Cu2HgSiSe2S2 [Fmm2] by r2SCAN shifted to the HSE06 gap -> refractive index along the a axis at 589 nm 3.06, RI at 589 nm (along b) 3.29, refractive index along the c axis at 589 nm 3.03
ReSe2Cl12 [Fdd2] by r2SCAN+rVV10 shifted to the HSE06 gap -> refractive index along the a axis at 589 nm 2.29, RI at 589 nm (along b) 2.32, refractive index along the c axis at 589 nm 2.35